Calculated properties

Zr2N2Po (space group No. 194)
functional: DFT-HSE06
magnetic moment per atom: 0.00 μ_B/atom

zinc-blende ZnS (space group F-43m), Ag on Zn's site next to Cl on S's site
functional: DFT-HSE06
remark: shallow levels aren't counted
highest stable charge state: 1 e
lowest stable charge state q_min: 0 e

UFe2Ge2 (space group No. 139)
functional: DFT-r2SCAN
atomic volume: 17.0 Å³/atom

cesium tetrabromoaluminate (CsAlBr4) (space group No. 62)
functional: r2SCAN+rVV10
formation energy relative to the convex hull: 5 meV/atom
cohesive energy E_c: 3.37 eV per atom
crystallographic density D_x: 3.64 g/cm^3

YRh4Bi (space group F-43m)
functional: DFT-r2SCAN
electric field gradient V_zz at Y: 0.00 ×10²¹ V/m²
electric field gradient V_zz at Rh: -4.50 ×10²¹ V/m²
quadrupole asymmetry parameter for rhodium: 0.00
electric field gradient V_zz at Bi: 0.00 ×10²¹ V/m²

ZnAl2O4 spinel (space group Fd-3m), (111) surface, ending in half a plane of Al over Zn, from the bulk band edges
functional: DFT-HSE06
surface ionization potential (IP): 5.42 eV

bismuth niobate (BiNbO4) (space group No. 15)
functional: DFT-r2SCAN
CBM effective mass: 1.40 m_e

MgHg3Se4 (space group No. 121)
functional: r2SCAN+rVV10
formation energy per atom: -0.52 eV per atom

Pt10PdAu (space group C2/m)
functional: DFT-PBEsol
average DOS within approximately ±0.4 eV of the Fermi level: 1.405 states/eV per atom
isotropic shear modulus μ (Hill approximation): 65.01 GPa
aggregate Young's modulus Y (VRH): 180.6 GPa
max. Γ phonon freq. (computed cell): 206.6 cm⁻¹
mixing energy relative to Pt5Pd and Pt5Au in the Cmmm structure: 3.220 meV/atom
Poisson's ratio (Hill): 0.389

LaCN2F, (110) surface slab, about 13 Å thick (on the ordered crystal's own axes), with Cl for the outermost F
functional: HSEsol
electron affinity (EA): 2.94 eV

Na2ZrPoO6 (space group R-3)
functional: DFT-r2SCAN
formation energy relative to the convex hull: 28 meV/atom
cohesive energy E_c: 4.72 eV per atom
crystallographic density D_x: 5.73 g/cm^3
energy of formation including the spin-orbit interaction: -1.935 eV per atom

TiN(100) [Fm-3m]/KI(100) [Fm-3m] interface
functional: r2SCAN+rVV10 with HSE06 band edges
remark: this method failed a lab check: a barrier's change between two metals on one substrate
n-type Schottky barrier: 1.45 eV
p-type Schottky barrier: 3.27 eV